Fe3Co3NiPt [C2/m] / HSE (remark: doubtful: it relaxed to a cell whose proportions differ from the given one's by over 8%) / volume of the unit cell (16 atoms): 202.7 Å³ / volume per atom: 12.67 Å³